{"compound": "Zr5Ga2Bi2 intermetallic", "space_group": "No. 64", "method": "r2SCAN", "absorption of a small sphere in water (400 to 700 nm) [μm²/μm³]": 14, "absorption of a small sphere in water (700 to 1350 nm) [μm²/μm³]": 5.8}
{"compound": "skutterudite rhodium triarsenide", "method": "r2SCAN", "formation energy [eV/atom]": -0.5}
{"compound": "Ba2ZnTeO6", "space_group": "Fm-3m", "method": "r²SCAN+rVV10", "density [g/cm³]": 7.00, "energy above competing phases [meV/atom]": -59, "cohesive energy [eV/atom]": 4.87}
{"compound": "scandium nickel boride (ScNi12B6)", "space_group": "No. 166", "method": "r2SCAN", "resistivity times mean free path along worst axis [×10⁻¹⁶ Ω m²]": 15.1}
{"compound": "BaLaPd2Ga2 intermetallic", "space_group": "No. 164", "method": "r2SCAN", "shear modulus [GPa]": 11.1, "Young's modulus [GPa]": 31.5, "Poisson ratio": 0.41, "density [g/cm³]": 6.95, "hydrostatic bulk modulus [GPa]": 58.1, "universal anisotropy index": 0.37}
{"compound": "Pd6PtBi2 intermetallic", "space_group": "No. 12", "method": "r2SCAN", "states at the Fermi level per eV per atom of its element (Pd 4d)": 0.43, "states at the Fermi level per eV per atom of its element (Pt 5d)": 0.50, "states at the Fermi level per eV per atom of its element (Bi 6s)": 0.16, "states at the Fermi level per eV per atom of its element (Bi 6p)": 0.37}
{"compound": "Ba2Pt3", "space_group": "Cmce", "system": "(110) surface, 7.3 Å film", "method": "HSE06", "density of states within about 0.2 eV of the Fermi level [states/eV per atom]": 0.351}
{"compound": "barium telluride", "space_group": "No. 194", "method": "r²SCAN shifted to the HSE06 gap + SOC", "computed onset above band gap [eV]": 0.37, "onset of direct absorption at 10 per μm [eV]": 2.90, "direct absorption at 589 nm [per μm]": 0.00, "efficiency of an ideal solar cell 0.5 μm thick by direct absorption [%]": 10.9}
{"compound": "β-lutetium pyrosilicate", "system": "interstitial O", "method": "DD-RSH-CAM", "transition level above valence band (-1/-2) [eV]": 4.34, "transition level below conduction band (-1/-2) [eV]": 4.20}
{"compound": "strontium bismuth scandium oxide (SrBi2ScO6)", "space_group": "No. 146", "method": "r2SCAN", "elastic constant (C15) [GPa]": 0.8}
{"compound": "M'-LuTaO4", "space_group": "P2/c", "system": "Ta vacancy", "method": "r²SCAN with HSE06 band edges", "remark": "further charges may be stable", "transition level above valence band (0/-1) [eV]": 2.15, "transition level below conduction band (0/-1) [eV]": 3.61, "transition level above valence band (-1/-5) [eV]": 2.66, "transition level below conduction band (-1/-5) [eV]": 3.09}
{"compound": "half-Heusler yttrium palladium bismuthide", "system": "Te dopant on a Bi site", "method": "DD-RSH-CAM", "transition level above valence band (+1/0) [eV]": 0.08, "transition level below conduction band (+1/0) [eV]": 0.02}
{"compound": "rock salt zirconium carbide", "space_group": "No. 225", "measured": "Debye temperature = 649 K (NaCl type, calorimetric)", "method": "r²SCANh", "Debye temperature [K]": 727}
{"compound": "sodium protactinium tantalum nitride (Na4Pa3TaN8)", "space_group": "No. 166", "method": "r2SCAN", "electron mass (in the ab plane) [m_e]": 3.9, "electron mass (along c) [m_e]": 5.9}
{"compound": "CoGa2O4", "space_group": "Fd-3m", "system": "double counting: following, bands: pbesol, kelvin: 600", "measured": "CoGa2O4 (spinel, Fd-3m): optical gap = 3.55 eV (single crystal, pseudo-direct, optical absorption)", "method": "PBEsol+DMFT at 600 K with no U on the anions, paramagnetic", "paramagnet's gap by DMFT [eV]": 2.01, "paramagnet's largest lasting local moment along one axis by DMFT [μB]": 2.83, "largest instantaneous local moment along one axis by DMFT [μB]": 2.86}
{"compound": "TiFeRuSn", "space_group": "F-43m", "method": "r2SCAN", "formation energy [eV/atom]": -0.3}
{"compound": "CeRh intermetallic", "space_group": "No. 63", "method": "r2SCAN", "absorption of a small sphere in water (400 to 700 nm) [μm²/μm³]": 9.8, "absorption of a small sphere in water (700 to 1350 nm) [μm²/μm³]": 4.5}
{"compound": "uranium diboride", "space_group": "No. 191", "method": "r2SCAN", "remark": "the magnetic order is undecided", "largest atomic moment [μB]": 1.02, "magnetisation [T]": 0.42, "size of the spin polarisation at Fermi level [%]": 20, "lead of parallel spins over the best other order [meV per magnetic atom]": 2}
{"compound": "sulfur trioxide", "space_group": "No. 14", "method": "rVV10", "remark": "without LO-TO splitting", "highest zone-center phonon [cm-1]": 1429}
{"compound": "cesium yttrium silver sulfide (CsY2Ag3S5)", "space_group": "No. 63", "method": "r²SCAN shifted to the HSE06 gap", "computed onset above band gap [eV]": 0.19, "onset of direct absorption at 10 per μm [eV]": 3.39, "direct absorption at 589 nm [per μm]": 0.00, "efficiency of an ideal solar cell 0.5 μm thick by direct absorption [%]": 7.9}
{"compound": "Ra2RhNbO6", "space_group": "Fm-3m", "method": "r2SCAN", "energy above hull [meV/atom]": 0.0, "cohesive energy [eV/atom]": 5.75, "density [g/cm³]": 8.96, "formation energy with spin-orbit coupling [eV/atom]": -2.565}
{"compound": "Sc8Ru2Ag intermetallic", "space_group": "No. 44", "method": "r2SCAN", "shear modulus [GPa]": 25.0, "Young's modulus [GPa]": 68.2, "Poisson ratio": 0.36, "density [g/cm³]": 4.87, "hydrostatic bulk modulus [GPa]": 82.7, "universal anisotropy index": 0.51}
{"compound": "Fe0.25Mn0.75Al6", "space_group": "No. 63", "system": "substitutionally disordered alloy", "method": "r2SCAN", "volume [Å³/atom]": 15}
{"compound": "Hf6NiPt intermetallic", "space_group": "No. 200", "method": "HSE06", "lowest optical phonon at the zone centre (negative if imaginary) [cm⁻¹]": 67.34}